Computed values

crystal	space group	case	method	atomic volume [Å^3/atom]
GdHf16V(CN2)9N18	P3, #143	-	r²SCAN	12
Nb-W compound NbW	Amm2, #38	-1.6% uniaxial strain along [001]	r²SCAN	17